Computed values

DFT (r2SCAN) predicts that Ca2NI (P63/mmc) (at 300 K) has a lattice contribution to the thermal conductivity of 4.2 W/mK, a lattice thermal conductivity κ$_{pure}$ of isotopically pure material of 4.2 W/mK, a lattice thermal conductivity at a grain size of 100 nm of 3.0 W/mK, a thermal diffusivity due to phonons of 2.5 mm²/s, a C$_V$ of 1.66 MJ/(m³ K) and a heat-capacity-weighted anharmonic phonon linewidth as a percentage of frequency of 3.4.
r2SCAN+rVV10 gives ordered Sn$_{0.5}$Ge$_{0.5}$S (Pmc2$_1$, No. 26) (calculated at 600 K) a lattice contribution to the thermal conductivity of 1.3 W/mK, a lattice thermal conductivity κ$_{pure}$ of isotopically pure material of 1.3 W/mK, a lattice thermal conductivity at a grain size of 100 nm of 1.1 W/mK, a thermal diffusivity due to phonons of 0.71 mm²/s, a C$_V$ of 1.80 MJ/(m³ K) and a heat-capacity-weighted anharmonic phonon linewidth as a percentage of frequency of 5.0.
DFT (r2SCAN) gives orthorhombic perovskite scandium aluminate (calculated at 300 K) an a-axis phonon thermal conductivity κ$_{ph}$ of 12 W/mK, a phonon thermal conductivity along b of 11 W/mK and a lattice thermal conductivity along [001] of 13 W/mK.